Simulation summary

Within LDA, chalcopyrite AgAlS₂ (at 0.5 GPa) is found to have a calculated Eg (direct) of 1.774 eV. In experiments on AgAlS2 (chalcopyrite, I-42d) at ambient pressure, the band gap is 3.13 eV.
Within HSE, the HfZrO₄ (110) surface in I4₁/amd, no. 141 (t_film = 7.1 Å) is found to have a calculated Eg (direct) of 4.868 eV.